Computed values

Crystal, Space group, Method, Net moment [μB/atom]
Mn₅W(PO₄)₆, "P1, triclinic", r2SCAN+U, 0.08